Task: estimate the r2SCAN+rVV10 result for As1 Mg5 Na1 in P4/nmm, No. 129.
Answer: unit cell volume (Z = 2) 317.1 Å³ and volume per atom 22.65 Å³